crystal & space group & theory & result \\
\hline
GaAlAs$_{2}$ & P4/mmm, No. 123 & LDA & volume of the unit cell 73.43 Å³; number of formula units Z 1 \\
WMoS$_{6}$ & Amm2, No. 38 & rVV10 & volume of the unit cell 367.0 Å³; number of formula units Z 2; volume per atom 22.94 Å³ \\
Ti$_{4}$Co$_{2}$CuIn$_{4}$ & P2/m, No. 10 & BEEF-vdW & volume of the unit cell (11 atoms) 194.1 Å³ \\
Ca$_{5}$Ga & P4/mmm, No. 123 & r2SCAN & volume of the unit cell 218.2 Å³; number of formula units Z 1 \\
EuMg$_{2}$Au$_{4}$ & I4/mmm, No. 139 & r2SCAN & volume of the unit cell 280.6 Å³; number of formula units Z 2 \\
La3MoO6 & R-3 & r²SCAN+U & volume of the unit cell (hexagonal axes, 60 atoms) 991.2 Å³ \\
Ga$_{2}$TeS & R-3m, No. 166 & PET-MAD-S 1.6 (machine-learned potential) & volume of the unit cell (hexagonal axes) 257.9 Å³; number of formula units Z 3 \\
Pd$_{2}$Au$_{2}$MoTe$_{5}$ & P-3, No. 147 & r²SCAN+rVV10 & volume of the unit cell (Z = 8) 1904 Å³ \\
PtAu$_{4}$Cu$_{3}$ & Pmmm, No. 47 & PET-OMAD-S (machine-learned potential) & volume of the unit cell 117.6 Å³; number of atoms in the cell 8 \\
Ga$_{4}$AlP$_{4}$Sb & Cm, No. 8 & PBEsol & volume of the unit cell (20 atoms) 434.7 Å³ \\
RuIBr$_{2}$ & Amm2, No. 38 & r²SCAN+rVV10 & volume of the unit cell (16 atoms) 465.4 Å³; volume per atom 29.09 Å³ \\
Cu$_{2}$AlBO$_{4}$ & I-4, No. 82 & vdW-DF2 & volume of the unit cell (Z = 2) 165.9 Å³ \\
P$_{4}$S$_{10}$ & Cc, No. 9 & r²SCAN+D4 & volume of the unit cell 1645 Å³; number of atoms in the cell 56 \\
Ge$_{2}$Si$_{3}$C$_{2}$ & R3m, No. 160 & r²SCAN+SOC & volume of the unit cell (hexagonal axes, 42 atoms) 628.8 Å³ \\
rorisite (CaClF) & - & r2SCAN & volume of the unit cell 102.5 Å³; number of formula units Z 2 \\
Cd$_{2}$SSe & Pm, No. 6 & BLYP & volume of the unit cell 473.7 Å³; number of formula units Z 4; volume per atom 29.61 Å³ \\
YSeH & P-6m2 & MACE-MPA-0+D3(BJ) (machine-learned potential) & volume of the unit cell (Z = 1) 49.14 Å³ \\
CaMg$_{2}$Ga$_{4}$ & I4/mmm, No. 139 & r²SCAN+SOC & volume of the unit cell 279.4 Å³; number of atoms in the cell 14; volume per atom 19.96 Å³ \\
Zn$_{4}$S$_{3}$Se & I4/mmm, No. 139 & PBEsol & volume of the unit cell (16 atoms) 262.8 Å³ \\
BaSr$_{2}$Zr$_{3}$O$_{9}$ & P4/mmm, No. 123 & r2SCAN & volume of the unit cell 217.4 Å³; number of atoms in the cell 15; volume per atom 14.49 Å³ \\
CaZn2N2 & P-3m1 & MS2 & volume of the unit cell 60.90 Å³; number of atoms in the cell 5 \\
Hf$_{2}$ZrSTe$_{4}$Se & Cm, No. 8 & rev-vdW-DF2 & volume of the unit cell 508.9 Å³; number of atoms in the cell 18 \\
NaSnBi$_{2}$ & P4/mmm, No. 123 & revTPSS & volume of the unit cell 113.5 Å³; number of atoms in the cell 4; volume per atom 28.38 Å³ \\
Mg$_{2}$ZnIn$_{8}$ & P4/mmm, No. 123 & r2SCAN & volume of the unit cell (Z = 1) 266.0 Å³ \\